We ran r²SCAN on Ba3Ni3Ga8 (space group Immm) and found that its cell volume is 597.2 Å³ and its number of formula units Z is 2.

We ran LAK on Ba2LaFeO6 (space group Fm-3m) (remark: not the ground state) and found that its conventional cell volume (Z = 4) is 611.0 Å³ and its volume per atom is 15.27 Å³.

When PbGe4SSe4 (space group R3m) is calculated with HSE, the volume of the conventional unit cell (hexagonal axes) is 720.2 Å³ and the number of atoms in the cell is 30.

When Sc3Pd2Ga4 (space group P-6) is calculated with GGA-PBEsol, the unit cell volume is 152.5 Å³, the number of atoms in the cell is 9 and the volume per atom is 16.95 Å³.

When L12 VIr3 is calculated with r²SCAN, the unit cell volume (Z = 1) is 55.28 Å³ and the volume per atom is 13.82 Å³.

We ran GGA-PBE on TiZr2NbSi4 (space group Pmm2) and found that its unit cell volume is 134.6 Å³ and its number of formula units Z is 1.

When Sr3ZnO4 (space group Cmmm) is calculated with rigid-ion Morse (force field) (remark: doubtful: it relaxed to a cell whose proportions differ from the given one's by over 8%), the unit cell volume (16 atoms) is 243.6 Å³.

When Ti2Co2NiCuInGa (space group Pmm2) is calculated with r²SCAN, the conventional cell volume is 107.6 Å³ and the number of atoms in the cell is 8.

We ran MACE-MPA-0 (machine-learned potential) on BaPtZn2 (space group R-3m) and found that its conventional cell volume (hexagonal axes, Z = 3) is 297.2 Å³ and its volume per atom is 24.77 Å³.

We ran r2SCAN+rVV10 on indium bismuthide (InBi) (space group P4/nmm) and found that its unit-cell volume is 122.0 Å³ and its number of formula units Z is 2.

When CdHgZn3S5 (space group R3m) is calculated with Stillinger-Weber (force field), the unit cell volume (hexagonal axes) is 652.0 Å³ and the number of formula units Z is 3.

We ran MACE-MPA-0 (machine-learned potential) on AgAlSiS4 (space group I-4) and found that its volume of the conventional unit cell (Z = 2) is 314.2 Å³.

When Ga2SeS (space group R3m) is calculated with rev-vdW-DF2, the unit cell volume (hexagonal axes) is 278.9 Å³ and the number of formula units Z is 3.

When Ti3V2N4 (space group C2/m) is calculated with PET-OMat-S (machine-learned potential), the unit cell volume (Z = 2) is 184.0 Å³.

When NaPrS2 (space group Fddd) is calculated with GGA-PBEsol, the unit cell volume (32 atoms) is 747.6 Å³.

When potassium hydrogen sulfide (KHS) (space group P21/m) is calculated with PET-MAD-S 1.6+D3(BJ) (machine-learned potential), the cell volume V is 133.8 Å³, the number of formula units Z is 2 and the volume per atom is 22.31 Å³.